Simulation summary

* LaBiO<sub>2</sub>Br<sub>2</sub> (space group P4mm): SevenNet-l3i5+D3(BJ) (machine-learned potential) volume of the conventional unit cell 124.8 Å³, number of formula units Z 1
* CuSnO<sub>2</sub> (space group Pm): PBE+D3(BJ) unit cell volume (12 atoms) 157.9 Å³, volume per atom 13.16 Å³
* K<sub>6</sub>NCl<sub>3</sub> (space group Fm-3m): PET-MAD-S 1.6 (machine-learned potential) volume of the unit cell (40 atoms) 1417 Å³, volume per atom 35.42 Å³
* Ca2AgCd (space group Fm-3m): SevenNet-0 (machine-learned potential) volume of the unit cell (16 atoms) 435.4 Å³
* Na<sub>3</sub>TeO<sub>3</sub>F<sub>3</sub> (space group R3): r2SCAN meta-GGA cell volume V (hexagonal axes) 399.1 Å³, number of atoms in the cell 30, volume per atom 13.30 Å³
* Hf3GeSi2N8 (space group Pm): MACE-MPA-0 (machine-learned potential) unit cell volume (14 atoms) 191.8 Å³
* Sr<sub>3</sub>NiPt<sub>5</sub> (space group Imma): r2SCAN meta-GGA unit-cell volume 696.6 Å³, number of formula units Z 4
* Mg4MnSe2Te3 (space group Imm2): r2SCAN meta-GGA (remark: not the ground state) conventional cell volume (Z = 2) 605.5 Å³
* MgNiF<sub>4</sub> (space group Cmmm): MACE-MPA-0 (machine-learned potential) conventional cell volume 136.8 Å³, number of formula units Z 2
* Zr<sub>2</sub>NiAl<sub>8</sub> (space group P4/mmm): r2SCAN+SOC unit cell volume (11 atoms) 180.8 Å³, volume per atom 16.44 Å³
* Zr<sub>2</sub>HfS<sub>6</sub> (space group P-3m1): r2SCAN meta-GGA unit-cell volume (Z = 1) 182.5 Å³, volume per atom 20.27 Å³
* Pt2SSe2Te (space group P3m1): vdW-DF3-opt2 unit cell volume 125.2 Å³, number of atoms in the cell 6, volume per atom 20.87 Å³